Calculated properties

We ran HSE06 on monoclinic CaZrCl6 (space group C2/m, no. 12) and found that its calculated min. direct gap is 4.68 eV and its calculated electronic band gap Eg with SOC included is 4.58 eV.
When Zn2BeO3 (space group Imm2) is calculated with r2SCAN, the volume per atom is 9.9 Å^3/atom.